When Bi₃Al₂Ga [P3m1, no. 156] is calculated with DFT (LDA), the volume is 30.9 Å³/atom.
We ran Boltzmann equation in r2SCAN+rVV10 on ZnSrAsF [P4/nmm, no. 129] and found that its ratio of coherence conductivity κc to total lattice thermal conductivity κL at 300 K (BTE with the r2SCAN functional) is 3.39 %, its ratio of maximum to minimum directional lattice thermal conductivity at 300 K from the Boltzmann transport equation with the r2SCAN functional is 1.57, its smallest eigenvalue of the κL tensor at 300 K (r2SCAN-BTE) is 3.45 W m⁻¹ K⁻¹, its mean fractional phonon linewidth at T = 300 K from r²SCAN Boltzmann transport calculations is 1.96 % and its isotropically averaged lattice contribution to the thermal conductivity at 300 K (vdW-corrected r2SCAN) is 4.8 W m⁻¹ K⁻¹.
We ran r2SCAN+rVV10 on a self-trapped hole in Ba3Sr3Sb2N2 [P63/mmc] (remark: no self-trapped carrier was found) and found that its self-trapping energy EST is 0.00 eV.
We ran DFT-HSE06 on SnRbCl₂F [P2₁/m, no. 11] and found that its calculated smallest valence-to-conduction band separation at the same k-point is 4.26 eV, its calculated E_gap with SO coupling is 3.92 eV and its calculated direct gap Eg,dir with spin-orbit coupling included is 4.23 eV.
When Y3Au3Ga8 [C2/m] is calculated with DFT-r2SCAN, the occupation n_4d per Y atom is 2.1, the centroid of the occupied Y 4d PDOS (EF = 0) is -2.72 eV, the occupation n_5d per Au atom is 9.5, the centroid of the occupied Au 5d PDOS (EF = 0) is -5.49 eV, the occupation n_4s per Ga atom is 1.1 and the centroid of the occupied Ga 4s PDOS (EF = 0) is -6.79 eV.
When CdCu₂GeTe₃Se [Cm, no. 8] (at 300 K) is calculated with r2SCAN+rVV10, the 50% thermal conductivity accumulation frequency is 26 cm-1 and the 90% thermal conductivity accumulation frequency is 71 cm-1.
We ran SG4 on CaSc2ZrO6 [R3] and found that its me* is 2.63 m0.
We ran r2SCAN+rVV10 on RbCsSe [Pnma, no. 62] and found that its density-of-states mass of conduction electrons is 0.28 m0, its CB effective density of states at 300 K is 3.8e+18 per cm³, its spacing of the two lowest CBs is 0.62 eV, its mh is 2.4 m0, its valence-band density-of-states effective mass is 2.6 m0 and its NV (300 K) is 1.1e+20 per cm³.
We ran r2SCAN+rVV10 on 2H-molybdenum(IV) selenide and found that its highest principal lattice thermal conductivity (LTC) at 300 K from an r2SCAN phonon BTE calculation is 49.07 W m⁻¹ K⁻¹.
We ran HISS on Zn₂Cd₃Mg₃O₈ [C2/m, no. 12] and found that its calculated largest Eg near the Fermi energy is 3.702 eV and its calculated ε(lowest unoccupied) − ε(highest occupied) is 3.702 eV.
We ran DFT-r2SCAN on Fe₂As₃P [Pm, no. 6] and found that its K/G is 1.17, its P-wave velocity VP is 6.91 km/s, its speed of sound (transverse waves) is 4.37 km/s, its average acoustic velocity is 4.80 km/s, its θD is 588 K and its κ_min is 1.5 W m⁻¹ K⁻¹.
We ran DFT-r2SCAN on Np₂ClF₅ [Immm, no. 71] and found that its energy above hull (E_hull) is 33 meV per atom, its cohesive energy of the solid is 5.70 eV per atom, its calculated density is 7.48 g cm⁻³ and its ΔEf with SOC is -3.835 eV per atom.
When BaKSbO₄ [I4mm, no. 107] is calculated with DFT-r2SCAN, the energy above hull (E_hull) is 0.0 meV per atom, the cohesive energy of the solid is 4.58 eV per atom, the calculated density is 5.52 g cm⁻³ and the ΔEf with SOC is -2.177 eV per atom.
When V5As [Cmmm] is calculated with DFT-r2SCAN, the formation energy per atom is -0.28 eV per atom.
When AgRhMg₄La₂ [Amm2, no. 38] is calculated with DFT-r2SCAN, the colour parameter L* is 82, the color coordinate a* is -1, the b* is 3 and the chroma (C*ab) is 4.
When a (112̄0)-oriented surface of ZnHg₄Se₂Te₃ [R3m, no. 160] (4.4 Å film) is calculated with DFT-r2SCAN, the CBM depth below vacuum is 3.77 eV.